| Compound | Space group | Theory | Distance to the next valence band of its spin [eV] |
|---|---|---|---|
| CrGaO4Zn | Imma, orthorhombic | r2SCAN+U | 0.00 |